hexagonal LiSrP (space group P6₃/mmc); PBEsol, with the gap widened to HSE06's; ε∞ (scissor-corrected to the HSE06 gap) 7.1; total (electronic + ionic) dielectric constant with the gap shifted to that of HSE06 24.0